DFT results

When Cu2CdSiSe4 in I-42m is calculated with r2SCAN meta-GGA, the unit-cell volume (16 atoms) is 358.2 Å³ and the volume per atom is 22.39 Å³.
When orthorhombic InS in Pnnm is calculated with HSEsol, the conventional cell volume is 188.2 Å³ and the number of atoms in the cell is 8.
We ran r2SCAN meta-GGA on WMoBC in Cmcm and found that its unit-cell volume (Z = 4) is 165.6 Å³.
When Pt3SSe3Te2 in P3m1 is calculated with BEEF-vdW, the unit cell volume (Z = 1) is 216.5 Å³ and the volume per atom is 24.05 Å³.
When Zn2Sn2SiO8 in C2/m is calculated with PBEsol+D3(BJ), the conventional cell volume is 299.5 Å³ and the number of formula units Z is 2.
We ran DFT (PBEsol) on Cd2OS in I-42d and found that its cell volume V is 318.0 Å³ and its number of formula units Z is 4.
When ordered ScGa0.5Al0.5O3 in Cm is calculated with DFT (PBE), the unit cell volume (20 atoms) is 228.2 Å³.
When BeZnS2 in P-4m2 is calculated with PET-OMat-S (machine-learned potential), the unit cell volume (Z = 1) is 68.78 Å³.
When Nb2VMo8 in P1 is calculated with r2SCAN meta-GGA, the unit cell volume is 173.7 Å³ and the number of atoms in the cell is 11.
We ran PET-OMat-S (machine-learned potential) on ordered Mo0.5W0.5N in P4/mmm and found that its cell volume V is 41.38 Å³ and its number of atoms in the cell is 4.
When B4NP2As in Pmm2 is calculated with DFT (PBEsol), the conventional cell volume is 84.09 Å³, the number of atoms in the cell is 8 and the volume per atom is 10.51 Å³.
We ran PET-OMATPES (a learned potential that was trained on r2SCAN), at its own relaxed structure and not DFT's on alpha-MoO3 in Pnma and found that its unit cell volume (Z = 4) is 206.1 Å³.
We ran DFT (PBEsol) on HfIrCu in Cmcm and found that its unit cell volume (Z = 4) is 189.6 Å³.
When zinc-blende GaSb in F-43m is calculated with r2SCAN meta-GGA, the cell volume (8 atoms) is 230.8 Å³.
When CdI2-type SiS2 is calculated with optB88-vdW, the unit cell volume is 55.11 Å³ and the number of formula units Z is 1.
We ran r2SCAN meta-GGA on BaPtGeO6 in P312 and found that its volume of the unit cell is 132.0 Å³, its number of atoms in the cell is 9 and its volume per atom is 14.67 Å³.
We ran r2SCAN+rVV10 on CH in P-3m1 and found that its cell volume (Z = 2) is 25.25 Å³ and its volume per atom is 6.313 Å³.
When AgGaP2Se6 in C2 is calculated with DFT-LDA, the volume of the unit cell (20 atoms) is 445.8 Å³ and the volume per atom is 22.29 Å³.
When Ba5Eu in Cmmm is calculated with r2SCAN meta-GGA, the cell volume V (Z = 2) is 756.2 Å³.
When Li2Cu3Al in R-3m is calculated with r2SCAN meta-GGA, the conventional cell volume (hexagonal axes) is 252.7 Å³ and the number of formula units Z is 3.
When delta-AuSn is calculated with r2SCAN meta-GGA, the cell volume is 92.00 Å³ and the number of formula units Z is 2.
We ran DFT (PBEsol) on La2YNi9 in R-3m and found that its volume of the conventional unit cell (hexagonal axes) is 516.3 Å³, its number of atoms in the cell is 36 and its volume per atom is 14.34 Å³.
We ran TPSS on Sc3Al in Pm-3m and found that its unit cell volume (4 atoms) is 84.99 Å³.
When WGeTi in I4mm is calculated with DFT (PBEsol), the cell volume V is 91.07 Å³ and the number of atoms in the cell is 6.